| Compound | Space group | System | Method | Remark | Result |
|---|---|---|---|---|---|
| titanium copper oxide (Ti₃CuO) | Cmcm | - | r²SCAN | - | permittivity at 633 nm (ε1) -1.7; permittivity at 633 nm (ε2) 22 |
| RhPt₅Cu₂ intermetallic | Pbam | - | r²SCAN | - | energy of formation -0.11 eV/atom |
| Tl₂SiS₃ | P1̄ | antisite Tl on the S sublattice, Wyckoff position 2i (0.13, 0.51, 0.23) | r2SCAN+rVV10 with HSE06 band edges | further charges may be stable | unpaired electrons (charge +3) 0.00; unpaired electrons (charge +2) 1; unpaired electrons (charge +1) 0.00; unpaired electrons (charge 0) 1; unpaired electrons (charge -1) 0.00; unpaired electrons (charge -2) 1 |
| Sn₂ClF₃ | P2₁3 | - | r²SCAN | - | electron density of states mass 2.6 m_e; effective density of conduction states at 300 K 1.1e+20 per cm³; distance to the next conduction band 0.00 eV; hole mass 1.3 m_e; hole density of states mass 7.4 m_e; effective density of valence states at 300 K 5.1e+20 per cm³ |